First-principles data

Y3TaN4 (space group #65) by r²SCAN => formation energy -1.74 eV per atom
TlTaTeO6 (space group #149) by r²SCAN => formation energy -1.80 eV per atom
CaMgTaN3 (space group #5) by GGA-PBEsol => formation energy -1.24 eV per atom
SrPdBr6 (space group #148) by TPSS (remark: doubtful: it includes the strain energy of another functional's geometry) => formation energy -0.94 eV per atom